Simulation summary

## Y3CuAl3Ge2 (P-62m), (10-10) surface, 18.1 Å film
r2SCAN-L results
D(E) averaged from about 0.2 eV below to about 0.2 eV above EF: 0.406 states/eV per atom

## amorphous Hf–Lu–O–N (32.8 at.% Hf, 6.7 at.% Lu, 30.3 at.% O and 30.3 at.% N)
r2SCAN+rVV10 results
remark: a learned potential made the glass
Cahill-Watson-Pohl minimum thermal conductivity at T = 300 K: 0.88 W/(m K)
κ_min (Cahill-Pohl, high-T limit): 0.98 W/(m K)
compressional wave velocity: 4.73 km/s
transverse sound speed cT: 2.48 km/s

## monoclinic gadolinium copper oxide GdCu₃O₃ (P2/c)
r²SCAN results
calculated band-gap energy: 1.07 eV

## KBaPO4 (Pnma)
r²SCAN results
static k value: 9.4

## tetragonal yttrium nickel germanide YNi₂Ge₃ (I4/mmm), (112) facet, no spin
r²SCAN results
surface energy γ: 1.43 J/m2

## CoGe2 (P42/mnm), +1% biaxial strain in the (001) plane
HSE results
atomic volume: 16.4 Å3/atom

## tetragonal intermetallic Sc₆MgSn (P4/mmm)
r²SCAN results
Drude plasma energy ħΩ_p: 2.68 eV
vF,rms: 3.02 ×10⁵ m/s
ρ0λ product: 22.1 ×10⁻¹⁶ Ω m²
lowest free-carrier plasma energy: 2.36 eV
max. plasma freq.: 2.83 eV
ρλ along the most favorable axis: 19.9 ×10⁻¹⁶ Ω m²

## hexagonal intermetallic Zr₃Cu₄Ga₂ (P6̄2m)
r2SCAN+D3(BJ) results
enthalpy of formation: -0.41 eV per atom

## YVF5 (C2/c)
r2SCAN+U results
maximum spin moment within an atomic sphere: 2.24 μ_B
mean spin splitting ⟨ΔEs⟩ of the filled bands (topmost 1 eV): 0.009 eV
splitting between spin-up and spin-down bands averaged over the bottom 1 eV of empty states: 0.039 eV
energy of the lowest competing magnetic order relative to the lowest altermagnetic order: 0.0 meV per magnetic atom

## hexagonal intermetallic In₇Ag (P6̄m2)
r²SCAN results
remark: doubtful: the k-mesh, or the interpolation on it, may be too coarse
lattice constant a: 6.643 Å
unit-cell edge length c: 5.261 Å

## tetragonal silver indium telluride AgIn₃Te₄ (P4̄m2)
r2SCAN+rVV10 results
remark: has imaginary modes; without LO-TO splitting
maximum zone-center phonon frequency (no LO-TO splitting): 188 cm⁻¹

## monoclinic chromium rhodium bromide CrRhBr₆ (C2)
r2SCAN+U+rVV10 results
Cr magnetic moment: 2.89 μ_B